First-principles data

## Hf5ZrN6 (P-3m1)
GGA-PBE results
volume of the conventional unit cell (12 atoms): 140.9 Å³
volume per atom: 11.74 Å³

## Sr₃Ra₃SO₅ (Cm)
GGA-PBEsol results
volume of the conventional unit cell (24 atoms): 523.6 Å³

## Fe₅Mn₂V (I4/mmm)
r²SCAN results
volume of the conventional unit cell (Z = 2): 197.6 Å³

## Au₃Mn₂Sb₃ (C2/m)
r2SCAN+rVV10 results
volume of the conventional unit cell (64 atoms): 1344 Å³